At the DFT-r2SCAN level, Rb3Nb2AsSe11 [Cc] shows a cell volume V of 2081 Å³ and a number of atoms in the cell of 68.
According to PET-OMat-S (machine-learned potential), alpha-FeSi₂ has a unit cell volume of 37.55 Å³ and a number of atoms in the cell of 3.
According to r²SCAN+rVV10, C₁₁H₁₃N₃O₃ [P2₁] has a volume of the unit cell (60 atoms) of 540.6 Å³.
At the DFT-PBEsol level, Cd2SeTe [P3m1] shows a unit-cell volume (4 atoms) of 123.5 Å³.
According to DFT (LDA), PdS₂ [Pbca] has a unit cell volume of 210.1 Å³ and a number of formula units Z of 4.
At the MS-B86bl level, Ti2TaAl5 [Pmmm] shows a volume of the unit cell of 129.0 Å³ and a number of formula units Z of 1.
At the DFT-PBEsol level, Ba2Sr2Ti2Se5S3 [P1] shows a volume of the unit cell of 391.2 Å³ and a number of formula units Z of 1.
According to DFT-PBEsol, rutile VO₂ has a volume of the unit cell of 58.14 Å³ and a number of atoms in the cell of 6.
At the HISS level, SrCd₅ [F-43m] shows a volume of the unit cell of 614.6 Å³ and a number of formula units Z of 4.
According to DFT-r2SCAN, CsScS₂ [P6₃/mmc] has a unit cell volume (Z = 2) of 207.1 Å³.
At the DFT-r2SCAN level, CuSi [Immm] shows a volume of the conventional unit cell of 110.3 Å³, a number of atoms in the cell of 8 and a volume per atom of 13.79 Å³.
At the r²SCAN+rVV10 level, KSrPTe₄ [P2₁/m] shows a unit-cell volume (Z = 2) of 506.4 Å³ and a volume per atom of 36.17 Å³.
At the DFT-r2SCAN level, YIn₃O₃ [Cmc2₁] shows a conventional cell volume of 1036 Å³, a number of atoms in the cell of 56 and a volume per atom of 18.50 Å³.
At the r²SCAN+rVV10 level, CsDyGeI₆ [P312] shows a cell volume V (9 atoms) of 434.9 Å³.
According to PET-OMat-S (machine-learned potential), MnCr₄Al [F-43m] has a conventional cell volume (Z = 4) of 297.4 Å³.
At the MACE-MPA-0 (machine-learned potential) level, AgPbAsS₃ [P2₁/c] shows a volume of the conventional unit cell (Z = 4) of 593.6 Å³.
According to DFT-PBEsol, rocksalt BaO has a unit cell volume of 165.4 Å³, a number of formula units Z of 4 and a volume per atom of 20.67 Å³.
According to DFT-PBE, TiSiO4 [P2] has a conventional cell volume of 305.2 Å³, a number of atoms in the cell of 18 and a volume per atom of 16.95 Å³.
At the DFT-PBEsol level, antifluorite Li₂S shows a conventional cell volume (12 atoms) of 180.8 Å³.
According to DFT-HSE06, Hf₂WAl₃ [R-3m] has a cell volume V (hexagonal axes) of 314.6 Å³, a number of atoms in the cell of 18 and a volume per atom of 17.48 Å³.
At the r²SCAN+U level, zincblende MnO shows a unit cell volume of 105.8 Å³ and a number of formula units Z of 4.
At the r²SCAN0 level, K₂BeF₄ [Pnma] shows a volume of the unit cell of 396.2 Å³ and a number of atoms in the cell of 28.
At the DFT-r2SCAN level, La₂ZnSi [Amm2] shows a conventional cell volume of 213.6 Å³ and a number of formula units Z of 2.
According to DFT-r2SCAN, Mg₃MoO₄(SO₄)₂ [I4₁/amd] has a unit cell volume of 790.6 Å³, a number of formula units Z of 4 and a volume per atom of 10.98 Å³.